Simulation summary

Rb₄HgF₇ [C2/m]
functional: r2SCAN shifted to the HSE06 gap
calculated absorption edge offset above Eg: 0.07 eV
direct-transition absorption onset at α = 10 × 10⁴ cm⁻¹: 1.92 eV
ideal solar cell efficiency η (thickness L = 0.5 μm, direct absorption): 14.1 %

Na₃La₂PuTe₆ [C2/m]
functional: r2SCAN+rVV10 shifted to the HSE06 gap
calculated absorption edge offset above Eg: 0.38 eV
direct-transition absorption onset at α = 10 × 10⁴ cm⁻¹: 3.24 eV
α_direct at λ = 589 nm: 0.00 per μm
ideal solar cell efficiency η (thickness L = 0.5 μm, direct absorption): 11.7 %

Ba₂ScGaTe₅ [Cmc2₁]
functional: r2SCAN+rVV10 shifted to the HSE06 gap
calculated absorption edge offset above Eg: 0.10 eV
direct-transition absorption onset at α = 10 × 10⁴ cm⁻¹: 2.53 eV
α_direct at λ = 589 nm: 6.5 per μm
ideal solar cell efficiency η (thickness L = 0.5 μm, direct absorption): 28.9 %

C12H6N4 [P-1]
functional: r2SCAN+rVV10 shifted to the HSE06 gap
calculated absorption edge offset above Eg: 0.01 eV
direct-transition absorption onset at α = 10 × 10⁴ cm⁻¹: 3.56 eV
α_direct at λ = 589 nm: 0.00 per μm
ideal solar cell efficiency η (thickness L = 0.5 μm, direct absorption): 1.1 %

SrBiAuTe₃ [P2₁/m]
functional: r2SCAN+rVV10 shifted to the HSE06 gap
calculated absorption edge offset above Eg: 0.57 eV
direct-transition absorption onset at α = 10 × 10⁴ cm⁻¹: 2.04 eV
α_direct at λ = 589 nm: 14 per μm
ideal solar cell efficiency η (thickness L = 0.5 μm, direct absorption): 22.3 %

Ca₃GeTe₄ [Pmn2₁]
functional: r2SCAN+rVV10 shifted to the HSE06 gap
calculated absorption edge offset above Eg: 0.00 eV
direct-transition absorption onset at α = 10 × 10⁴ cm⁻¹: 2.47 eV
α_direct at λ = 589 nm: 4.7 per μm
ideal solar cell efficiency η (thickness L = 0.5 μm, direct absorption): 21.9 %

CsTlO₂ [R-3m]
functional: r2SCAN shifted to the HSE06 gap
calculated absorption edge offset above Eg: 0.31 eV
direct-transition absorption onset at α = 10 × 10⁴ cm⁻¹: 3.23 eV
α_direct at λ = 589 nm: 0.00 per μm
ideal solar cell efficiency η (thickness L = 0.5 μm, direct absorption): 12.4 %

FePaV2O8 [Cm]
functional: r2SCAN+U shifted to the HSE06 gap
calculated absorption edge offset above Eg: 0.11 eV
direct-transition absorption onset at α = 10 × 10⁴ cm⁻¹: 2.42 eV
α_direct at λ = 589 nm: 1.3 per μm
ideal solar cell efficiency η (thickness L = 0.5 μm, direct absorption): 15.6 %

Na₄HgSb₂ [R-3m]
functional: r2SCAN+rVV10 shifted to the HSE06 gap
calculated absorption edge offset above Eg: 0.56 eV
direct-transition absorption onset at α = 10 × 10⁴ cm⁻¹: 2.33 eV
α_direct at λ = 589 nm: 3.5 per μm
ideal solar cell efficiency η (thickness L = 0.5 μm, direct absorption): 18.4 %

NaBa2AcSe4 [P2/m]
functional: r2SCAN+rVV10 shifted to the HSE06 gap
calculated absorption edge offset above Eg: 0.62 eV
direct-transition absorption onset at α = 10 × 10⁴ cm⁻¹: 3.26 eV
α_direct at λ = 589 nm: 0.00 per μm
ideal solar cell efficiency η (thickness L = 0.5 μm, direct absorption): 7.0 %

DyYN2 [P4/mmm]
functional: r2SCAN shifted to the HSE06 gap
remark: 4f levels left out
calculated absorption edge offset above Eg: 0.34 eV
direct-transition absorption onset at α = 10 × 10⁴ cm⁻¹: 1.47 eV
α_direct at λ = 589 nm: 20 per μm
ideal solar cell efficiency η (thickness L = 0.5 μm, direct absorption): 23.6 %

NaPbAs [P6₃mc]
functional: r2SCAN shifted to the HSE06 gap+SOC
calculated absorption edge offset above Eg: 0.35 eV
direct-transition absorption onset at α = 10 × 10⁴ cm⁻¹: 1.54 eV
α_direct at λ = 589 nm: 30 per μm
ideal solar cell efficiency η (thickness L = 0.5 μm, direct absorption): 0.1 %

Ba3CeRe2N8 [P-3m1]
functional: r2SCAN shifted to the HSE06 gap
calculated absorption edge offset above Eg: 0.14 eV
direct-transition absorption onset at α = 10 × 10⁴ cm⁻¹: 2.54 eV
α_direct at λ = 589 nm: 0.00 per μm
ideal solar cell efficiency η (thickness L = 0.5 μm, direct absorption): 12.7 %

CmPoCl [Pnma]
functional: r2SCAN+rVV10 shifted to the HSE06 gap
calculated absorption edge offset above Eg: 0.47 eV
direct-transition absorption onset at α = 10 × 10⁴ cm⁻¹: 2.16 eV
α_direct at λ = 589 nm: 6.5 per μm
ideal solar cell efficiency η (thickness L = 0.5 μm, direct absorption): 17.7 %

ScTaS₄ [C2/m]
functional: r2SCAN+rVV10 shifted to the HSE06 gap
calculated absorption edge offset above Eg: 0.03 eV
direct-transition absorption onset at α = 10 × 10⁴ cm⁻¹: 2.05 eV
α_direct at λ = 589 nm: 16 per μm
ideal solar cell efficiency η (thickness L = 0.5 μm, direct absorption): 20.3 %

Tl₃Bi₂InS₆ [C2/m]
functional: r2SCAN+rVV10 shifted to the HSE06 gap
calculated absorption edge offset above Eg: 0.31 eV
direct-transition absorption onset at α = 10 × 10⁴ cm⁻¹: 2.31 eV
α_direct at λ = 589 nm: 5.3 per μm
ideal solar cell efficiency η (thickness L = 0.5 μm, direct absorption): 22.0 %

InTe [C2/m]
functional: r2SCAN+rVV10 shifted to the HSE06 gap
calculated absorption edge offset above Eg: 0.17 eV
direct-transition absorption onset at α = 10 × 10⁴ cm⁻¹: 2.34 eV
α_direct at λ = 589 nm: 5.9 per μm
ideal solar cell efficiency η (thickness L = 0.5 μm, direct absorption): 28.0 %

Rb2TeSe2 [Cmc21]
functional: r2SCAN+rVV10 shifted to the HSE06 gap
calculated absorption edge offset above Eg: 0.07 eV
direct-transition absorption onset at α = 10 × 10⁴ cm⁻¹: 2.01 eV
ideal solar cell efficiency η (thickness L = 0.5 μm, direct absorption): 29.4 %

Fe11Ti5O24 [P1]
functional: r2SCAN+U shifted to the HSE06 gap
calculated absorption edge offset above Eg: 0.07 eV
direct-transition absorption onset at α = 10 × 10⁴ cm⁻¹: 1.77 eV
α_direct at λ = 589 nm: 3.6 per μm
ideal solar cell efficiency η (thickness L = 0.5 μm, direct absorption): 29.1 %

Li7N2H [R-3m]
functional: r2SCAN shifted to the HSE06 gap
calculated absorption edge offset above Eg: 0.77 eV
direct-transition absorption onset at α = 10 × 10⁴ cm⁻¹: 2.83 eV
α_direct at λ = 589 nm: 0.00 per μm
ideal solar cell efficiency η (thickness L = 0.5 μm, direct absorption): 8.5 %

Rb2AgAmBr6 [C2/m]
functional: r2SCAN+rVV10 shifted to the HSE06 gap
calculated absorption edge offset above Eg: 0.07 eV
direct-transition absorption onset at α = 10 × 10⁴ cm⁻¹: 2.08 eV
α_direct at λ = 589 nm: 13 per μm
ideal solar cell efficiency η (thickness L = 0.5 μm, direct absorption): 21.6 %

RbPd(SO₄)₂ [P-1]
functional: r2SCAN shifted to the HSE06 gap
calculated absorption edge offset above Eg: 0.03 eV
direct-transition absorption onset at α = 10 × 10⁴ cm⁻¹: 1.23 eV
ideal solar cell efficiency η (thickness L = 0.5 μm, direct absorption): 30.7 %

PbU₂S₅ [P2₁/c]
functional: r2SCAN shifted to the HSE06 gap
calculated absorption edge offset above Eg: 0.01 eV
direct-transition absorption onset at α = 10 × 10⁴ cm⁻¹: 1.89 eV
α_direct at λ = 589 nm: 16 per μm
ideal solar cell efficiency η (thickness L = 0.5 μm, direct absorption): 25.1 %

NbVCl₆ [P-31m]
functional: r2SCAN+U+rVV10 shifted to the HSE06 gap
calculated absorption edge offset above Eg: 0.91 eV
direct-transition absorption onset at α = 10 × 10⁴ cm⁻¹: 2.76 eV
α_direct at λ = 589 nm: 0.22 per μm
ideal solar cell efficiency η (thickness L = 0.5 μm, direct absorption): 17.7 %